Simulation summary

Within r²SCAN, NiPd2Pt3 [C2/c] is found to have a μ_0M of 0.37 T and a spin polarization at the Fermi level of -37 %. orthorhombic strontium hydroxyfluoride [Pmn21] was studied in r²SCAN with spin–orbit coupling, where its VB spin splitting equals 0.00 meV, its k-linear spin-splitting coefficient of the valence band equals 0.05 eV Å and its spin-orbit-induced spin splitting in the conduction band equals 0.00 meV. monoclinic ordered YSn0.5Ge0.5 [P21/m] was studied in r²SCAN, where its N_4d(E_F) of Y in states/(eV·Y atom) equals 0.65, its N_5s(E_F) of Sn in states/(eV·Sn atom) equals 0.005, its N_5p(E_F) of Sn in states/(eV·Sn atom) equals 0.22, its N_4s(E_F) of Ge in states/(eV·Ge atom) equals 0.006 and its N_4p(E_F) of Ge in states/(eV·Ge atom) equals 0.17. Ce3ON2 [Immm] was studied in r²SCAN, where its heat of formation equals -2.21 eV/atom. tetragonal Cu3AsO4 [I-42m] was studied in r²SCAN (remark: has imaginary modes; without LO-TO splitting), where its highest optical phonon frequency at Γ equals 702 cm^-1. Within r²SCAN, tetragonal V2MoIn [P4/mmm] is found to have a N_3d(E_F) of V in states/(eV·V atom) of 0.55, a N_4d(E_F) of Mo in states/(eV·Mo atom) of 0.18, a N_5s(E_F) of In in states/(eV·In atom) of 0.004 and a N_5p(E_F) of In in states/(eV·In atom) of 0.031. Within r²SCAN, tetragonal PrCr2Si2C [P4/mmm] is found to have a resistivity × MFP, worst axis of 40.0 ×10⁻¹⁶ Ω m². orthorhombic cobalt digermanide [Cmce] was studied in OFR2, where its density of states N(E) averaged over approximately E_F ± 0.4 eV equals 0.432 states/eV per atom. tetragonal YAuNiGe2 [I-4m2] (in the YCuNiGe2 lattice) was studied in r²SCAN, where its average nearest-neighbor distance equals 2.513 Å and its mean distance between the gold site and the 4 closest atoms equals 2.418 Å. the tetragonal HfIn2 (001) surface [I41/amd] (6.7 Å thick film) was studied in r²SCAN, where its surface energy equals 1.25 J m⁻². orthorhombic TaPtS5 [Cmcm] was studied in r²SCAN+rVV10, where its shear modulus equals 22.1 GPa, its Young modulus equals 57.5 GPa, its Poisson's coefficient ν equals 0.30, its ρ_calc equals 6.44 g/cm^3, its bulk modulus equals 33.8 GPa and its Ranganathan–Ostoja-Starzewski anisotropy index equals 9.7. Ti substituting for V in V [Im-3m] (3.12% Ti) was studied in r²SCAN+D3(BJ), where its density of states N(E) averaged over approximately E_F ± 0.4 eV equals 1.558 states/eV per atom. Y2Sn2O5S2 [I4/mmm] was studied in HSE, where its calculated lowest direct bandgap equals 1.99 eV. Within PET-OMat-S (machine-learned potential), tetragonal InAl2P2Sb [I-4m2] (remark: doubtful) is found to have an average κ_L at room temperature of 23.16 W/(m·K), a basal-plane (⊥ c) lattice thermal conductivity at room temperature of 26.84 W/(m·K) and an isotopically pure lattice thermal conductivity κ_pure at room temperature, averaged over x, y and z of 23.42 W/(m·K). BaU2S5 [P21/c] was studied in r²SCAN, where its electric field gradient V_zz at Ba equals 6.42 ×10²¹ V/m², its electric field gradient asymmetry η at the barium nucleus equals 0.03, its unsigned quadrupole coupling constant (QCC) of Ba equals 36.6 MHz and its highest Ba NQR frequency equals 18.3 MHz. Within PET-OMAD-S+D3(BJ) (machine-learned potential), trigonal RbSrSbCl6 [P312] (remark: doubtful: it relaxed to a cell whose proportions differ from the given one's by over 8%) is found to have a min. optical phonon freq. at Γ (imag. as negative) of -29.18 cm^-1.